1. cobalt nickel boride (Co2Ni4B) [No. 12]: r2SCAN volume 10 Å³/atom
2. hydrogen on an interstitial interface site of a CoSi2(110) film on Si(110), 1.59×10¹⁴ per cm²: r2SCAN (remark: the contact is strongly strained; an idealized interface; this method failed its lab check) segregation energy (from the interior of Si) -1.69 eV, segregation energy (from the interior of CoSi2) -0.87 eV, partition energy (inside CoSi2 less inside Si) -0.82 eV
3. MgAu4Zn2Ga intermetallic [No. 166]: r2SCAN (remark: metallic, and in good metals electrons carry most of the heat) bulk over shear modulus 7.44, longitudinal sound speed 3.23 km/s, transverse sound speed 1.09 km/s, mean sound speed 1.24 km/s, Debye temperature 146 K, minimum lattice thermal conductivity 0.47 W/(m K)
4. rubidium chromium vanadium oxide (RbCrV2O7) [No. 13]: r2SCAN+U mean Bader charge (Rb) 0.90 e, mean Bader charge (Cr) 1.91 e, mean Bader charge (V) 2.29 e, mean Bader charge (O) -1.06 e
5. Gd2Ru3Ge5 [Ibam]: r2SCAN nearest neighbours (Ru–Ge) 2.42 Å, nearest neighbours (Gd–Ge) 2.98 Å
6. a-Al2O3 covered by largely disordered LuMo, with 7 O/nm² at the interface: r2SCAN with HSE06 band edges (remark: a learned potential made the glass; doubtful) hole barrier 5.322 eV
7. P21/m V2O5(001) on I-42d ZnSnSb2(101): r2SCAN+rVV10 work of separation 0.70 J/m², shortest distance across 1.89 Å, interface dipole 2.56 eV
8. La3Te2S [No. 164]: r2SCAN resistivity rise at 300 K 0.35 % per K, resistivity at 77 K 9.2 μΩ cm, resistivity of 8nm wire along best of three axes at 300 K 57 μΩ cm, current weighted mean free path at 300 K 4.4 nm, Drude lifetime at 300 K 8.1 fs, electronic thermal conductivity by Wiedemann Franz at 300 K 16 W/(m K)
9. MgGa4Al3 [P4/mmm]: r2SCAN volume 17 Å³/atom
10. In2HfN2 [R-3m]: BEEF-vdW lowest optical phonon at the zone centre (negative if imaginary) 22.58 cm⁻¹
11. Ca4ZnIn [C2/c]: r2SCAN states at the Fermi level per eV per atom of its element (Ca 3d) 0.42, states at the Fermi level per eV per atom of its element (Zn 3d) 0.005, states at the Fermi level per eV per atom of its element (In 5s) 0.013, states at the Fermi level per eV per atom of its element (In 5p) 0.53
12. titanium tantalum silicide (TiTaSi) [No. 70]: r2SCAN reflectance (450 nm) 54 %, reflectance (550 nm) 52 %, reflectance (633 nm) 53 %, reflectance (650 nm) 53 %
13. calcium palladium phosphide (CaPd5P2) [No. 71]: r2SCAN calculated band gap 0.0 eV
14. terbium zirconium sulfide (Tb2ZrS5) [No. 62]: r2SCAN hole mass (along c) 0.50 m_e, hole mass (along b) 0.78 m_e, hole mass (along a) 0.94 m_e
15. BiBa4Te2Br [No. 139]: PBEsol+D3 lowest optical phonon at the zone centre (negative if imaginary) 35.65 cm⁻¹
16. yttrium thorium nitride (YThN2) [No. 123], (110) face: r2SCAN surface energy 1.1 J/m2
17. strontium magnesium telluride (Sr2MgTe3) [No. 164]: PBEsol calculated smallest direct gap 2.072 eV
18. potassium tin oxide (K4SnO3) [No. 61]: r2SCAN mean Bader basin volume (K) 20.8 Å³, mean Bader basin volume (Sn) 30.4 Å³, mean Bader basin volume (O) 19.3 Å³
19. CaCl2-type germanium dioxide, at 4.5 GPa: PBEsol lowest optical phonon at the zone centre (negative if imaginary) 139.0 cm⁻¹
20. CaGaBr3 [R-3c], (11-23) surface: r2SCAN (remark: perhaps lowered by a distortion) surface energy 0.2 J/m2
21. Ba2B10O17 [No. 2]: r2SCAN electronic permittivity 2.70, ionic permittivity 4.06, refractive index 1.64, birefringence 0.078, reflectance below the gap 0.059, electronic polarisability 27.1 Å³ per formula unit
22. CdSr2O3 [C2/c]: PBEsol+D3(BJ) calculated band gap 1.8 eV
23. Li3AgCl4 [R3m], +2% biaxial strain in the (0001) plane, other dimensions held: GW (G₀W₀@HSE06) calculated smallest direct gap 5.547 eV
24. InSb/Cd0.125Mg0.875Te on InSb(110): HSE06+SOC hole barrier from the first layer into the second 1.369 eV, calculated first layer's gap 0.077 eV, calculated second layer's gap 2.610 eV